DFT results

vacancy-ordered double perovskite Cs2SnCl6 / DFT-r2SCAN / volume of the unit cell 1151 Å³ / number of formula units Z 4
alpha-cristobalite SiO2 in P41212 / r2SCAN+rVV10 / volume of the unit cell (12 atoms) 161.8 Å³
orthorhombic NbSiB in Cmcm / DFT-r2SCAN / volume of the unit cell (36 atoms) 425.2 Å³
Zn2PtRu3O12 in Cmmm / DFT-r2SCAN / volume of the unit cell (Z = 2) 383.4 Å³
monoclinic Li2Mn(SO4)2·2H2O in P21/c / r2SCAN+U+rVV10 / volume of the unit cell 376.6 Å³ / number of formula units Z 2
orthorhombic Ir3Zn in Imm2 / DFT-PBEsol / volume of the unit cell (Z = 2) 110.9 Å³
orthorhombic Zr4TiMoN6 in Amm2 / DFT-r2SCAN / volume of the unit cell 270.6 Å³ / number of atoms in the cell 24
orthorhombic CuAl2 in Cmcm / DFT-PBEsol / volume of the unit cell (12 atoms) 171.4 Å³
hexagonal TaTiN2 in P-6m2 / PET-OMAD-S (machine-learned potential) / volume of the unit cell (4 atoms) 40.32 Å³
CaSnO3 in Cmcm / WC / volume of the unit cell 247.3 Å³ / number of formula units Z 4
hexagonal ZrTiSi in P-62m / HISS / volume of the unit cell (9 atoms) 155.7 Å³ / volume per atom 17.30 Å³
ZrOS in P213 / DFT-HSE06 / volume of the unit cell (Z = 4) 185.3 Å³
monoclinic Ca5(BO3)3F in Cm / HSEsol / volume of the unit cell (Z = 2) 442.8 Å³
tetragonal La2ScAlO6 in P4/mmm / SevenNet-l3i5 (machine-learned potential) / volume of the unit cell 123.0 Å³ / number of formula units Z 1
monoclinic IrSi4As2 in Cm / DFT-r2SCAN / volume of the unit cell (14 atoms) 256.6 Å³
orthorhombic MgRuAl in Pmmm / HISS / volume of the unit cell 54.32 Å³ / number of atoms in the cell 3 / volume per atom 18.11 Å³